Simulation summary

1. tetragonal GaTiTaO6 (space group #102): HSE total spin moment 0.00 μB per formula unit
2. tetragonal CaZrCo4P4 (space group #123): r²SCAN total spin moment 2.97 μB per formula unit
3. monoclinic SrCa3Hf4O12 (space group #6): r²SCAN total spin moment 0.00 μB per formula unit
4. orthorhombic dipotassium oxalate (space group #55): r2SCAN+rVV10 total spin moment 0.00 μB per formula unit
5. trigonal MnHfSb2 (space group #164): AM05 total spin moment 3.91 μB per formula unit
6. tetragonal Ta3VMn4 (space group #123): r²SCAN total spin moment 1.57 μB per formula unit
7. hexagonal Cs2TiGe3O9 (space group #176): r2SCANh total spin moment 0.00 μB per formula unit
8. orthorhombic K3InP2 (space group #72): HSE total spin moment 0.00 μB per formula unit